Simulation summary

sodium thallium oxide NaTlO (I4/m, tetragonal); r²SCAN+rVV10; total spin moment: 0.00 μB per formula unit
Pt5NiSb (P4/mmm); SOGGA11; magnetic moment per formula unit: 0.00 μB
barium bismuth iodide Ba₃BiI₃ (Pm3̄m, cubic); GGA-PBE; total spin moment per formula unit: 0.00 μB
Rb₂CuCl₄·2H₂O (P4₂/mnm, tetragonal); r²SCAN+U; net moment per formula unit: 1.00 μB
copper vanadium nickel oxide Cu₄VNi₃O₈ (R3̄m, rhombohedral); r²SCAN (remark: another spin order may be lower); magnetic moment: 5.01 μB per formula unit
uranium tungsten boride UWB₄ (Cmmm, orthorhombic); r²SCAN; total magnetic moment: 0.00 μB per formula unit
rhenium iron boride Re₅FeB₂ (Amm2, orthorhombic); r²SCAN; net moment per formula unit: 0.00 μB
Ce₄Si₃S₁₂ (R3c, rhombohedral); r²SCAN (remark: the magnetic order is undecided); magnetic moment: 4.00 μB per formula unit